Simulation summary

Crystal & Space group & Theory & Result \\
\hline
GeSi5C6 & P3m1 & MACE-MPA-0 (machine-learned potential) & unit cell volume (Z = 1) 129.9 Å³ \\
anatase-type zirconia & I4$_1$/amd & DFT-PBE & volume of the conventional unit cell (12 atoms) 174.7 Å³ \\
intermetallic Ba$_2$PdAg & P2$_1$/m & DFT-r2SCAN & volume of the conventional unit cell (Z = 2) 267.4 Å³ \\
TlGa$_3$Al$_2$P$_6$ (thallium gallium aluminum phosphide) & P3m1 & DFT-PBEsol & unit cell volume 255.1 Å³; number of atoms in the cell 12 \\
Ni2InCuSn4 & P-3m1 & DFT-PBEsol & unit cell volume (Z = 1) 155.3 Å³ \\
KO$_5$PPd & C2/m & r²SCAN+rVV10 & unit cell volume 464.6 Å³; number of atoms in the cell 32; volume per atom 14.52 Å³ \\
VPdP$_8$ (vanadium palladium phosphide) & P$\bar{3}$1c & DFT-r2SCAN & unit-cell volume 309.2 Å³; number of formula units Z 2 \\
BaFeO2 & Cmcm & r²SCAN+U & conventional cell volume (16 atoms) 276.2 Å³ \\
SrV$_2$Ta$_2$O$_9$ (strontium vanadium tantalum oxide) & Cmc2$_1$ & PBE+U & unit cell volume (56 atoms) 767.2 Å³; volume per atom 13.70 Å³ \\
stannite Cu$_2$HgSiTe$_4$ & I$\bar{4}$2m & DFT-PBEsol & unit cell volume 440.4 Å³; number of formula units Z 2 \\
F$_3$O$_2$RbW & Imma & DFT-r2SCAN & volume of the unit cell (28 atoms) 478.2 Å³ \\
O$_4$PoTi & Cmc2$_1$ & HSEsol & volume of the unit cell 292.3 Å³; number of atoms in the cell 24 \\